cubic TiCu₃ (Fm3̄m) / HSE06 hybrid DFT / elastic constant C44 83.48 GPa / Poisson's ratio (Hill average) 0.382
orthorhombic GdY₂Mg₃Pd₂Ag (Amm2) / r2SCAN meta-GGA / field gradient Vzz (Pd) 8.62 ×10²¹ V/m² / field gradient's asymmetry (Pd) 0.25 / quadrupole coupling size (Pd) 138 MHz / highest NQR line (Pd) 40.8 MHz / field gradient Vzz (Ag) 2.43 ×10²¹ V/m² / field gradient's asymmetry (Ag) 0.18
tetragonal Ag₄ZrSe₄ (I4̄2m) / r²SCAN+rVV10 / energy above hull 80 meV/atom / cohesive energy 3.80 eV/atom / density 6.06 g/cm³
Cs2La2ZnCdTe6 (Amm2) / DFT (PBEsol) / lowest optical phonon at the zone centre (negative if imaginary) 18.06 cm⁻¹ / mean electronic relative permittivity 6.592 / long-wavelength refractive index (mean over directions) 2.567